{"compound": "Zr2MoO12P2", "space_group": "Pbcn", "method": "r²SCAN", "per-axis rms displacement of Zr atoms from equilibrium at 298 K [Å]": 0.075, "per-axis rms displacement of Mo atoms from equilibrium at 298 K [Å]": 0.084, "per-axis rms displacement of P atoms from equilibrium at 298 K [Å]": 0.079, "per-axis rms displacement of O atoms from equilibrium at 298 K [Å]": 0.129}
{"compound": "WTeO6", "space_group": "R-3", "method": "r²SCAN", "per-axis rms displacement of W atoms from equilibrium at 298 K [Å]": 0.050, "per-axis rms displacement of Te atoms from equilibrium at 298 K [Å]": 0.050, "per-axis rms displacement of O atoms from equilibrium at 298 K [Å]": 0.076}
{"compound": "GaCl2", "space_group": "Pnna", "method": "r²SCAN+rVV10", "per-axis rms displacement of Ga atoms from equilibrium at 298 K [Å]": 0.196, "per-axis rms displacement of Cl atoms from equilibrium at 298 K [Å]": 0.187}
{"compound": "IrNiAgF6", "space_group": "P-31c", "method": "r²SCAN+U", "per-axis rms displacement of Ag atoms from equilibrium at 298 K [Å]": 0.120, "per-axis rms displacement of Ni atoms from equilibrium at 298 K [Å]": 0.108, "per-axis rms displacement of Ir atoms from equilibrium at 298 K [Å]": 0.099, "per-axis rms displacement of F atoms from equilibrium at 298 K [Å]": 0.135}